{"compound": "AlIr2Fe2Mn2B2", "space_group": "Cmmm, no. 65", "method": "r2SCAN", "unit cell volume (Z = 2) [Å³]": 201.8, "volume per atom [Å³]": 11.21}
{"compound": "Pb2Ge7Si3", "space_group": "P3m1, no. 156", "method": "HSE06", "unit cell volume [Å³]": 296.7, "number of formula units Z": 1, "volume per atom [Å³]": 24.72}
{"compound": "Al2Ta3Hf3C4", "space_group": "P3m1, no. 156", "method": "MACE-MPA-0 (machine-learned potential)", "unit cell volume (12 atoms) [Å³]": 170.2}
{"compound": "Sc2CuSi3", "space_group": "P6/mmm", "method": "r2SCAN", "unit cell volume (12 atoms) [Å³]": 197.6}
{"compound": "ZnLa2Ge", "space_group": "Fm-3m, no. 225", "method": "PBEsol", "unit cell volume [Å³]": 400.4, "number of atoms in the cell": 16, "volume per atom [Å³]": 25.03}
{"compound": "InLa2", "space_group": "P-6m2, no. 187", "method": "r2SCAN", "unit cell volume [Å³]": 199.7, "number of formula units Z": 2, "volume per atom [Å³]": 33.28}
{"compound": "B2 NiTi", "space_group": "Pm-3m", "method": "r2SCAN", "unit cell volume [Å³]": 26.70, "number of formula units Z": 1}
{"compound": "NbCsCl3", "space_group": "P63/mmc, no. 194", "method": "r2SCAN", "remark": "doubtful: the cells may be in different spin or electronic states, so their differences needn't come from the stated change", "unit cell volume (Z = 2) [Å³]": 277.8, "volume per atom [Å³]": 27.78}
{"compound": "Ba8Bi2AsP", "space_group": "Amm2", "method": "AM05", "unit cell volume [Å³]": 949.1, "number of atoms in the cell": 24, "volume per atom [Å³]": 39.54}
{"compound": "PtCo3GeSi3", "space_group": "Pm, no. 6", "method": "PBEsol", "unit cell volume (Z = 1) [Å³]": 100.6}
{"compound": "NiLaF7", "space_group": "P21/c, no. 14", "method": "r2SCAN+U", "unit cell volume (36 atoms) [Å³]": 508.0}
{"compound": "AlCoNa2O4", "space_group": "P2/m, no. 10", "method": "r2SCAN+rVV10", "unit cell volume (Z = 1) [Å³]": 74.00}
{"compound": "ZnCu2Si", "space_group": "Fm-3m, no. 225", "method": "r2SCAN", "unit cell volume [Å³]": 200.2, "number of atoms in the cell": 16}
{"compound": "copper(II) tetracyanidoborate", "space_group": "C2/m, no. 12", "method": "r2SCAN+rVV10", "unit cell volume (Z = 2) [Å³]": 558.6}
{"compound": "Cu2PtY3Mg3", "space_group": "P-62m, no. 189", "method": "OFR2", "unit cell volume [Å³]": 187.9, "number of formula units Z": 1}
{"compound": "Rh3Ta2", "space_group": "Fdd2, no. 43", "method": "r2SCAN+SOC", "unit cell volume (Z = 8) [Å³]": 616.0}
{"compound": "AlInPSb", "space_group": "P3m1, no. 156", "method": "PBE", "unit cell volume [Å³]": 113.5, "number of atoms in the cell": 4}
{"compound": "Au2ZnSiSe2Te2", "space_group": "C2", "method": "HSE06", "unit cell volume [Å³]": 429.9, "number of atoms in the cell": 16}
{"compound": "NbTi4N4", "space_group": "I4/m, no. 87", "method": "r2SCAN", "unit cell volume [Å³]": 191.9, "number of atoms in the cell": 18, "volume per atom [Å³]": 10.66}
{"compound": "Ni3Co4Fe", "space_group": "P-4m2, no. 115", "method": "MEAM (force field)", "unit cell volume (8 atoms) [Å³]": 89.31}
{"compound": "Ni6CoMn", "space_group": "R-3m, no. 166", "method": "PBEsol", "unit cell volume (hexagonal axes, Z = 3) [Å³]": 257.1, "volume per atom [Å³]": 10.71}
{"compound": "cobalt monogermanide", "space_group": "P63/mmc, no. 194", "method": "SevenNet-l3i5 (machine-learned potential)", "unit cell volume (Z = 2) [Å³]": 65.84, "volume per atom [Å³]": 16.46}
{"compound": "IrPdPtAgO6", "space_group": "R3", "method": "r2SCAN+D3(BJ)-ATM", "unit cell volume (hexagonal axes) [Å³]": 348.6, "number of atoms in the cell": 30}
{"compound": "Rb2NaNF6", "space_group": "Fm-3m", "method": "LDA", "unit cell volume [Å³]": 519.9, "number of formula units Z": 4}